Simulation summary

| crystal | symmetry | case | functional | result |
|---|---|---|---|---|
| WSiP3 | P-3m1 | temperature: 300 | Boltzmann equation in the hybrid HSE06+D3 | mean lattice thermal conductivity at 300 K by the Boltzmann equation in HSE06 61.63 W/(m K); mean width of the phonons, as a share of their frequency, at 300 K by the Boltzmann equation in HSE06 0.20 %; share of the lattice thermal conductivity that is tunnelling between modes at 300 K by the Boltzmann equation in HSE06 0.00 % |
| Be₃PdTe₄ | P4₂/mmc | temperature: 300 | Boltzmann equation in the hybrid HSE06 | mean lattice thermal conductivity at 300 K by the Boltzmann equation in HSE06 24.59 W/(m K); lattice thermal conductivity in its worst direction at 300 K by the Boltzmann equation in HSE06 9.48 W/(m K); ratio of the best direction's lattice thermal conductivity to the worst's at 300 K by the Boltzmann equation in HSE06 3.39; mean width of the phonons, as a share of their frequency, at 300 K by the Boltzmann equation in HSE06 0.30 %; share of the lattice thermal conductivity that is tunnelling between modes at 300 K by the Boltzmann equation in HSE06 0.47 % |